Computed values

Crystal; Symmetry; Method; Result
orthorhombic Bi1 Cu2 O6 P1; Pnma, no. 62; r2SCAN; "shortest P–O distance 1.52 Å; shortest Cu–O distance 1.92 Å; shortest Bi–O distance 2.21 Å"
SrCu3Si2; C2/m; r2SCAN; "shortest Cu–Si distance 2.34 Å; shortest Sr–Si distance 3.19 Å"
tetragonal Au5 Si1 Sn1; P4/mmm, no. 123; r2SCAN; "shortest Au–Si distance 2.58 Å; Au–Au nearest-neighbor distance 2.85 Å; shortest Au–Sn distance 2.99 Å"
Ca2Ni2GeSi; P4mm; r2SCAN; "shortest Ni–Si distance 2.33 Å; shortest Ni–Ge distance 2.41 Å; shortest Ca–Ni distance 2.94 Å"
monoclinic Ag1 Te1; C2/m, no. 12; r²SCAN+rVV10; "Te–Te nearest-neighbor distance 2.91 Å; shortest Ag–Te distance 2.94 Å"
orthorhombic Cl1 Cs2 O1 Rb1; Cmcm, no. 63; r²SCAN+rVV10; "shortest Rb–O distance 2.80 Å; shortest Cs–O distance 2.88 Å; shortest Rb–Cl distance 3.25 Å"
RbLaI4; C2/c; r²SCAN+rVV10; "shortest La–I distance 3.09 Å; shortest Rb–I distance 3.60 Å"
triclinic C14H16O4; P-1, no. 2; r²SCAN+rVV10; "shortest H–O distance 1.02 Å; shortest C–H distance 1.08 Å; shortest C–O distance 1.25 Å; C–C nearest-neighbor distance 1.34 Å"
monoclinic S3 V2; P2_1/m, no. 11; r2SCAN; shortest V–S distance 2.27 Å
orthorhombic O3 Pb1 S1; Pnma, no. 62; r2SCAN; "shortest S–O distance 1.52 Å; shortest Pb–O distance 2.55 Å"
orthorhombic Cu1 Mn1 Ni1 O4; Imma, no. 74; r²SCAN+U; "shortest Cu–O distance 1.90 Å; shortest Mn–O distance 1.91 Å; shortest Ni–O distance 2.00 Å"
Ce2AcPt4; Immm; r2SCAN; "Pt–Pt nearest-neighbor distance 2.71 Å; shortest Ce–Pt distance 2.97 Å; shortest Ac–Pt distance 3.23 Å"
tetragonal Cr1 Ni5 Zn4; P4/mmm, no. 123; r2SCAN; "shortest Ni–Zn distance 2.49 Å; shortest Cr–Ni distance 2.54 Å"
orthorhombic Al3 Ca1 Fe2; Cmcm, no. 63; r2SCAN; "shortest Fe–Al distance 2.48 Å; shortest Ca–Al distance 3.11 Å"
orthorhombic Ge2 Si2 Ti5; Cmce, no. 64; r2SCAN; "Si–Si nearest-neighbor distance 2.41 Å; shortest Ti–Si distance 2.56 Å; shortest Ti–Ge distance 2.60 Å"
hexagonal Ga1 Ge1 N2 Sc4; P-6m2, no. 187; r2SCAN; "shortest Sc–N distance 2.23 Å; shortest Sc–Ge distance 2.86 Å; shortest Sc–Ga distance 2.94 Å"
C10H15N3O4; Pc; r²SCAN+rVV10; "shortest H–N distance 1.02 Å; shortest C–H distance 1.08 Å; shortest O–N distance 1.24 Å; shortest C–O distance 1.26 Å; shortest C–N distance 1.35 Å"
orthorhombic Bi1 Cu1 Ti1; Pmma, no. 51; r²SCAN+rVV10; "Cu–Cu nearest-neighbor distance 2.39 Å; shortest Ti–Cu distance 2.63 Å; shortest Cu–Bi distance 2.67 Å"
rhombohedral Cd3 Mo1 Na4 O8; R-3m, no. 166; r2SCAN; "shortest Mo–O distance 1.95 Å; shortest Cd–O distance 2.20 Å; shortest Na–O distance 2.33 Å"
monoclinic Bi1 I8 Mn2; C2/m, no. 12; r²SCAN+U+rVV10; "shortest Mn–I distance 2.68 Å; shortest Bi–I distance 3.08 Å"
cubic Ru2 U1 Zn20; Fd-3m, no. 227; r2SCAN; "shortest Ru–Zn distance 2.50 Å; Zn–Zn nearest-neighbor distance 2.62 Å; shortest U–Zn distance 3.05 Å"
CaIn3Ga; C2/m; r2SCAN; "Ga–Ga nearest-neighbor distance 2.61 Å; shortest In–Ga distance 2.85 Å; shortest Ca–Ga distance 3.25 Å"
TiFe2Rh; F-43m; r2SCAN; "Fe–Fe nearest-neighbor distance 2.58 Å; shortest Ti–Fe distance 2.58 Å; shortest Ti–Rh distance 2.58 Å"
rhombohedral Ni1 Sr1 Zn2; R-3m, no. 166; r2SCAN; "shortest Ni–Zn distance 2.46 Å; shortest Sr–Zn distance 3.13 Å"